Simulation summary

Within r2SCAN+U+rVV10, Cs2KTiBr6 (Immm) is found to have a magnetisation of 0.033 T.
Within r2SCAN+rVV10, melt-quenched amorphous Ge15Te17Se68 (at.%) (remark: a learned potential made the glass) is found to have a density of 4.509 g/cm³, a Young's modulus of 15.179 GPa, a mean coordination of 2.337, a mean bond length of 2.443 Å and a formation energy of -0.042 eV/atom.
Within r2SCAN+rVV10 with HSE06 band edges, I on Te's site in NiAs-type MgTe (P63/mmc) (in the growth that favours it most) is found to have a formation energy with Fermi level at valence band top (charge +1) of -1.06 eV and a formation energy with Fermi level at valence band top (charge 0) of 0.43 eV.
a (1-10)-oriented MgSnF4 surface (P-1) (a half-occupied layer of Sn2F2 termination above F) was studied in r²SCAN, where its tensile surface stress averaged over directions equals 0.4 N/m.
Sc3Ag2Zn (P-3m1) was studied in r²SCAN, where its mean Bader charge (Sc) equals 1.52 e, its mean Bader charge (Ag) equals -1.61 e and its mean Bader charge (Zn) equals -1.34 e.
Within HSE, Au2C (P63/mmc) (lattice parameters set to Au2B values) (remark: without LO-TO splitting) is found to have a highest zone-center phonon frequency of 256 cm⁻¹.
Within HSE12s, In replacing Ti (In_{Ti}) in ZrTi2Te6 (P-31m) (1 of 6 replaced) is found to have a density of states within about 0.4 eV of the Fermi level of 0.210 states/eV per atom.
RbGd2CuSe4 (Cmcm) was studied in r2SCAN+rVV10, where its field gradient Vzz (Rb) equals -1.36 ×10²¹ V/m², its field gradient's asymmetry (Rb) equals 0.67, its quadrupole coupling size (Rb) equals 4.40 MHz, its highest NQR line (Rb) equals 2.36 MHz, its field gradient Vzz (Gd) equals 1.74 ×10²¹ V/m² and its field gradient's asymmetry (Gd) equals 0.11.
Within r2SCAN+rVV10, KNa2Ag3Cl6 (C2/m) is found to have a nearest neighbours (Ag–Cl) of 2.69 Å, a nearest neighbours (Na–Cl) of 2.77 Å and a nearest neighbours (K–Cl) of 2.96 Å.
Within r²SCAN, Mg3Cd5SbN (P4mm) (wavelength: 800, thickness: 10) is found to have a least plasma energy over polarisations of 0.31 eV and a ratio of the second-greatest to the greatest of the three principal plasma energies of 1.
Mn2FeGe (P4/mmm) was studied in r²SCAN, where its largest spin moment within a sphere equals 3.41 μB.
Within r2SCAN and r2SCAN+rVV10, ordered MgTe0.5Se0.5 (I-42d) is found to have a highest polar longitudinal frequency of 320 cm-1.
LiNbIrIn (F-43m) was studied in HSE12, where its mean electron effective mass equals 0.37 electron masses.
Within SevenNet-l3i5 (machine-learned potential), TiCo2AsP (P-3m1) (2 + 2 superlattice) is found to have a formation energy of -0.67 eV per atom.
Within r2SCAN and r2SCAN+rVV10, TiO(IO3)2 (Cmc21) is found to have a largest Pockels coefficient of 25.2 pm/V, a largest n3r of 305 pm/V and a largest n3r over the permittivity along the field of 13.5 pm/V.
a (101)-oriented ErMn2Si2 surface (I4/mmm) (Er termination above Mn) was studied in r²SCAN, where its work function equals 3.08 eV.
Within HSE, PdNb2Te6 (C2/m) is found to have a calculated band gap of 0.00 eV.
FePd14Au (Amm2) was studied in r²SCAN, where its states at Fermi level with spin-orbit coupling equals 1.06 per eV per atom.
Within r²SCAN, the (110) surface of Rb4HfTe4 (I-42m) (15.7 Å film) is found to have a surface electron affinity of 1.71 eV.
Within rVV10, a (11-20)-oriented Rb2NaIrCl6 surface (P-3m1) (14.0 Å thick layer) is found to have a calculated smallest direct gap of 1.787 eV.
Y3MgIr2PtZn2 (Amm2) was studied in r²SCAN, where its interband ε2 (3 eV) equals 15 and its interband ε2 (5 eV) equals 6.8.
Li4Sc3USe8 (R-3m) was studied in r²SCAN, where its nearest neighbours (Li–Se) equals 2.71 Å, its nearest neighbours (Sc–Se) equals 2.74 Å and its nearest neighbours (U–Se) equals 2.86 Å.
Within r²SCAN, SrPt(BO3)2 (R-3) is found to have a rms displacement along one axis at 298 K (Sr) of 0.084 Å, a rms displacement along one axis at 298 K (Pt) of 0.060 Å, a rms displacement along one axis at 298 K (B) of 0.074 Å and a rms displacement along one axis at 298 K (O) of 0.088 Å.
Within HSE, a Si–Si defect pair (Si_{In}–Si_{In}) in CuAu-I ordered In0.5Ga0.5As (ordered alloy phase) is found to have a binding energy (positive if they attract) (Fermi level at the valence band's top) of -0.30 eV, a binding energy (positive if they attract) (Fermi level at mid-gap) of -0.30 eV, a binding energy (positive if they attract) (Fermi level at the conduction band's bottom) of -0.30 eV and a binding energy (positive if they attract) (between neutral defects) of -0.30 eV.
Within r²SCAN, VMo (P4/nmm) (2/2 SL) is found to have a volume of 14.3 Å³ per atom.
a-Ni66Hf28Si6 (at.%) was studied in r²SCAN (remark: a learned potential made the glass), where its density equals 11.2 g/cm³.
InBi4 (C2/m) was studied in r2SCAN+rVV10, where its volume equals 33.6 Å³ per atom.
ZrSiO4(110) with a Ca2Si(100) overlayer was studied in r2SCAN+rVV10, where its work of separation equals 0.837 J/m², its shortest distance across equals 2.23 Å and its interface dipole equals -1.34 eV.
La2Ir4GaP3 (P-4m2) was studied in r²SCAN, where its interband ε2 (3 eV) equals 15 and its interband ε2 (5 eV) equals 9.1.
Within PBE0, a C–H defect pair (C_{Al}–H_{i}) in α-Al2O3 (remark: C_Al–H_i(-2) has rearranged away from the named sites; the host may rearrange around C_Al–H_i(-3)) is found to have a transition level above valence band (-2/-3) of 6.90 eV.
MgCoF6 (R-3) was studied in r2SCAN+U, where its electrons per atom (filled shells, Co 3d) equals 6.6, its band centre from the valence band top (filled shells, Co 3d) equals -3.52 eV, its electrons per atom (filled shells, F 2p) equals 5.6 and its band centre from the valence band top (filled shells, F 2p) equals -2.09 eV.
Te3Se3 (R-3) was studied in r2SCAN+rVV10, where its shear modulus equals 11 GPa and its Young's modulus equals 27 GPa.